DFT results

compound & space group & method & R(450 nm) [%] & R(550 nm) [%] & R(633 nm) [%] & R(650 nm) [%] \\
\hline
Sc₄NiRh₂Zn & R3̄m, rhombohedral & DFT-r2SCAN & 32 & 36 & 46 & 50 \\